DFT results

formula, symmetry, case, method, computed lowest direct band-gap energy E_dir [eV], strain energy per atom [meV/atom], tension-positive uniaxial stress [GPa]
La2CdPtO6, R-3, +1.2% uniaxial strain along [1-100], HSE06, 3.430, 0.744, 1.541